[r²SCAN] GaNi8Sb2 [#12]: electrons per atom (filled shells, Ni 3d) = 8.9, band centre from the Fermi level (filled shells, Ni 3d) = -1.80 eV, electrons per atom (filled shells, Ga 4s) = 1.3, band centre from the Fermi level (filled shells, Ga 4s) = -7.69 eV, electrons per atom (filled shells, Ga 4p) = 2.6, band centre from the Fermi level (filled shells, Ga 4p) = -4.01 eV
[r²SCAN] As4Ir2Sr3 [#12]: electrons per atom (filled shells, Ir 5d) = 8.0, band centre from the Fermi level (filled shells, Ir 5d) = -3.33 eV, electrons per atom (filled shells, As 4s) = 1.7, band centre from the Fermi level (filled shells, As 4s) = -11.26 eV, electrons per atom (filled shells, As 4p) = 4.0, band centre from the Fermi level (filled shells, As 4p) = -3.24 eV
[r²SCAN] HfMnRu2 [#123]: electrons per atom (filled shells, Hf 5d) = 2.9, band centre from the Fermi level (filled shells, Hf 5d) = -2.93 eV, electrons per atom (filled shells, Mn 3d) = 5.5, band centre from the Fermi level (filled shells, Mn 3d) = -2.84 eV, electrons per atom (filled shells, Ru 4d) = 7.4, band centre from the Fermi level (filled shells, Ru 4d) = -2.44 eV
[r²SCAN] Sc5Sn3Zn [#193]: electrons per atom (filled shells, Sc 3d) = 1.9, band centre from the Fermi level (filled shells, Sc 3d) = -1.61 eV, electrons per atom (filled shells, Zn 3d) = 9.9, band centre from the Fermi level (filled shells, Zn 3d) = -7.59 eV, electrons per atom (filled shells, Sn 5s) = 1.4, band centre from the Fermi level (filled shells, Sn 5s) = -7.74 eV
[r2SCAN+rVV10] (NH4)2HgCl4·H2O [#55]: electrons per atom (filled shells, O 2p) = 5.0, band centre from the valence band top (filled shells, O 2p) = -4.24 eV, electrons per atom (filled shells, Cl 3p) = 5.6, band centre from the valence band top (filled shells, Cl 3p) = -1.34 eV
[r2SCAN+rVV10] AsHK2Sn [#11]: electrons per atom (filled shells, K 3p) = 6.0, band centre from the valence band top (filled shells, K 3p) = -14.86 eV, electrons per atom (filled shells, Sn 5s) = 1.5, band centre from the valence band top (filled shells, Sn 5s) = -6.94 eV, electrons per atom (filled shells, Sn 5p) = 2.6, electrons per atom (filled shells, As 4s) = 1.7
[r²SCAN] Co2NiSi2 [#127]: electrons per atom (filled shells, Co 3d) = 8.1, band centre from the Fermi level (filled shells, Co 3d) = -2.21 eV, electrons per atom (filled shells, Ni 3d) = 8.9, band centre from the Fermi level (filled shells, Ni 3d) = -1.69 eV, electrons per atom (filled shells, Si 3p) = 2.9, band centre from the Fermi level (filled shells, Si 3p) = -5.15 eV
[r²SCAN] CuIr2La2 [#71]: electrons per atom (filled shells, La 5d) = 2.2, band centre from the Fermi level (filled shells, La 5d) = -2.80 eV, electrons per atom (filled shells, La 4f) = 0.2, band centre from the Fermi level (filled shells, La 4f) = -2.13 eV, electrons per atom (filled shells, Ir 5d) = 8.1, band centre from the Fermi level (filled shells, Ir 5d) = -2.54 eV
[r²SCAN] CaLa2Ru [#160]: electrons per atom (filled shells, La 5d) = 2.2, band centre from the Fermi level (filled shells, La 5d) = -1.60 eV, electrons per atom (filled shells, La 4f) = 0.2, band centre from the Fermi level (filled shells, La 4f) = -1.57 eV, electrons per atom (filled shells, Ru 4d) = 7.5, band centre from the Fermi level (filled shells, Ru 4d) = -1.82 eV
[r²SCAN] BaGdZn3GaO7 [P63mc]: electrons per atom (filled shells, Zn 3d) = 9.9, band centre from the valence band top (filled shells, Zn 3d) = -4.46 eV, electrons per atom (filled shells, Ga 4s) = 0.5, band centre from the valence band top (filled shells, Ga 4s) = -5.82 eV, electrons per atom (filled shells, Ga 4p) = 0.8, band centre from the valence band top (filled shells, Ga 4p) = -3.81 eV
[r²SCAN] Ga8Y3Zn3 [#71]: electrons per atom (filled shells, Ga 4p) = 2.4, band centre from the Fermi level (filled shells, Ga 4p) = -3.83 eV
[r2SCAN+rVV10] KCu2TaSe4 [Ama2]: electrons per atom (filled shells, K 3p) = 6.0, band centre from the valence band top (filled shells, K 3p) = -14.18 eV, electrons per atom (filled shells, Cu 3d) = 9.7, band centre from the valence band top (filled shells, Cu 3d) = -2.26 eV, electrons per atom (filled shells, Ta 5d) = 3.9, electrons per atom (filled shells, Se 4p) = 4.7
[r2SCAN+U] CdF6Np [#225]: electrons per atom (filled shells, F 2p) = 5.5, band centre from the valence band top (filled shells, F 2p) = -3.52 eV
[r2SCAN+U] CuMnO6Te [#7]: electrons per atom (filled shells, Te 5p) = 1.2, band centre from the valence band top (filled shells, Te 5p) = -6.57 eV, electrons per atom (filled shells, O 2p) = 5.0, band centre from the valence band top (filled shells, O 2p) = -3.68 eV
[r²SCAN] Hf4La8MgO20 [#6]: electrons per atom (filled shells, O 2p) = 4.8, band centre from the valence band top (filled shells, O 2p) = -4.84 eV
[r2SCAN+U] PbNi2F6 [P-31m]: electrons per atom (filled shells, Pb 6s) = 1.9, band centre from the valence band top (filled shells, Pb 6s) = -4.65 eV, electrons per atom (filled shells, Pb 6p) = 0.6, band centre from the valence band top (filled shells, Pb 6p) = -3.93 eV, electrons per atom (filled shells, Ni 3d) = 8.1, band centre from the valence band top (filled shells, Ni 3d) = -2.02 eV
[r²SCAN] CaLaS4Y2 [#10]: electrons per atom (filled shells, La 5d) = 2.3, electrons per atom (filled shells, La 4f) = 0.2, band centre from the Fermi level (filled shells, La 4f) = -2.67 eV, electrons per atom (filled shells, Y 4d) = 2.1, electrons per atom (filled shells, S 3p) = 4.8, band centre from the Fermi level (filled shells, S 3p) = -5.12 eV
[r²SCAN] Ca2NaO6Re [#14]: electrons per atom (filled shells, Re 5d) = 3.8, band centre from the valence band top (filled shells, Re 5d) = -4.66 eV, electrons per atom (filled shells, O 2p) = 5.0, band centre from the valence band top (filled shells, O 2p) = -1.86 eV
[r²SCAN] Co2La5 [#15]: electrons per atom (filled shells, La 5d) = 2.3, band centre from the Fermi level (filled shells, La 5d) = -1.49 eV, electrons per atom (filled shells, La 4f) = 0.2, band centre from the Fermi level (filled shells, La 4f) = -1.37 eV, electrons per atom (filled shells, Co 3d) = 7.9, band centre from the Fermi level (filled shells, Co 3d) = -1.72 eV
[r²SCAN] BiGe2Y2 [#127]: electrons per atom (filled shells, Y 4d) = 2.1, band centre from the Fermi level (filled shells, Y 4d) = -2.69 eV, electrons per atom (filled shells, Ge 4s) = 1.4, band centre from the Fermi level (filled shells, Ge 4s) = -8.77 eV, electrons per atom (filled shells, Ge 4p) = 2.9, band centre from the Fermi level (filled shells, Ge 4p) = -3.07 eV
[r²SCAN] AlAu4Mg2Sr [#166]: electrons per atom (filled shells, Au 5d) = 9.8, band centre from the Fermi level (filled shells, Au 5d) = -5.13 eV, electrons per atom (filled shells, Al 3p) = 2.9, band centre from the Fermi level (filled shells, Al 3p) = -4.26 eV
[r²SCAN] Sr2Pd3PtZn4 [P-4m2]: electrons per atom (filled shells, Pd 4d) = 9.7, band centre from the Fermi level (filled shells, Pd 4d) = -3.07 eV, electrons per atom (filled shells, Pt 5d) = 9.4, band centre from the Fermi level (filled shells, Pt 5d) = -3.08 eV, electrons per atom (filled shells, Zn 3d) = 10, band centre from the Fermi level (filled shells, Zn 3d) = -7.30 eV
[r²SCAN] CoSbS (cobalt sulfoantimonide) [#29]: electrons per atom (filled shells, Co 3d) = 7.9, band centre from the valence band top (filled shells, Co 3d) = -1.39 eV, electrons per atom (filled shells, Sb 5s) = 1.7, band centre from the valence band top (filled shells, Sb 5s) = -9.07 eV, electrons per atom (filled shells, Sb 5p) = 3.1, band centre from the valence band top (filled shells, Sb 5p) = -3.47 eV
[r²SCAN] B3EuH12 [#226]: electrons per atom (filled shells, H 1s) = 0.9, band centre from the valence band top (filled shells, H 1s) = -2.58 eV